Simulation summary

- (1 1 3) Fe<sub>3</sub>Ir<sub>8</sub> surface (C2/m, No. 12): r2SCAN meta-GGA (remark: on (113), next to Ir) barrier to splitting adsorbed H2O in r2SCAN 0.84 eV, barrier to splitting gaseous H2O in r2SCAN 0.29 eV, transition-state energy for splitting H2O in r2SCAN 0.288 eV